First-principles data

Task: estimate the r2SCAN meta-GGA result for CaNi3 (space group R-3m).
Answer: C11 183 GPa, C12 85.9 GPa, C13 73.6 GPa, C33 214 GPa, C44 55.7 GPa and C14 10.4 GPa

Task: estimate the r2SCAN meta-GGA result for Hf3C2Sb (space group P63/mmc).
Answer: C11 274 GPa, C12 128 GPa, C13 114 GPa, C33 307 GPa and C44 119 GPa

Task: estimate the r2SCAN meta-GGA result for LaRhZn (space group Pnma).
Answer: C11 104 GPa, C12 80.3 GPa, C13 66.0 GPa, C22 126 GPa, C23 73.8 GPa and C33 123 GPa

Q: What does r²SCAN+rVV10 give for C12H12Cl4CuN2 (space group P-1)?
A: The C24 is 27.7 GPa, the C25 is 0.7 GPa, the C26 is -9.3 GPa, the C34 is 0.9 GPa, the C35 is 5.1 GPa and the C36 is -3.9 GPa.